Calculated properties

When the (10-11) surface of Co2Ag (space group P-3m1) (4.5 Å film) is calculated with PBEsol+DMFT, the γ is 95.40 mJ/(mol K²). When Mn3Co (space group P63/mmc) (at a pressure of 2 GPa) is calculated with PBEsol+DMFT, the γ is 19.704 mJ/(mol K²). When Mg2Rh5GaB2 (space group P4/mbm) is calculated with DFT-r2SCAN, the entropy of lattice vibrations at 50 K is 14 J/(mol K), the entropy of lattice vibrations at 100 K is 66 J/(mol K), the entropy of lattice vibrations at 200 K is 173 J/(mol K), the entropy of lattice vibrations at 298 K is 255 J/(mol K), the entropy of lattice vibrations at 600 K is 416 J/(mol K) and the entropy of lattice vibrations at 1000 K is 540 J/(mol K). When Th2Ga4Al3 (space group Cmce) (element: Al) is calculated with r2SCAN, harmonic, at constant volume, the CV(298 K) from r2SCAN harmonic phonons is 211.5 J/(mol K). When Ho6WO12 (space group R-3) is calculated with DFT-r2SCAN, the entropy of lattice vibrations at 50 K is 34 J/(mol K), the entropy of lattice vibrations at 100 K is 116 J/(mol K), the entropy of lattice vibrations at 200 K is 277 J/(mol K), the entropy of lattice vibrations at 298 K is 414 J/(mol K), the entropy of lattice vibrations at 600 K is 703 J/(mol K) and the entropy of lattice vibrations at 1000 K is 937 J/(mol K). We ran DFT-r2SCAN on SNAS (Sr3Al3NbSi2O14) and found that its entropy of lattice vibrations at 50 K is 25 J/(mol K), its entropy of lattice vibrations at 100 K is 101 J/(mol K), its entropy of lattice vibrations at 200 K is 262 J/(mol K), its entropy of lattice vibrations at 298 K is 405 J/(mol K), its entropy of lattice vibrations at 600 K is 727 J/(mol K) and its entropy of lattice vibrations at 1000 K is 998 J/(mol K). We ran DFT-r2SCAN on Ca4Pt2N (space group I4/mmm) and found that its hull distance is 109 meV/atom, its cohesion energy is 4.33 eV per atom, its Fermi-level density of states is 0.46 per eV per atom, its γ_bare is 7.49 mJ/(mol K²), its calculated density is 5.90 g/cm3 and its formation energy E_f calculated with spin–orbit coupling (SOC) is -0.784 eV per atom. When MgIr2Ga (space group P4/mmm) is calculated with DFT-r2SCAN, the hull distance is 8 meV/atom, the cohesion energy is 5.20 eV per atom, the Fermi-level density of states is 0.22 per eV per atom, the γ_bare is 2.08 mJ/(mol K²), the calculated density is 13.99 g/cm3 and the formation energy E_f calculated with spin–orbit coupling (SOC) is -0.473 eV per atom.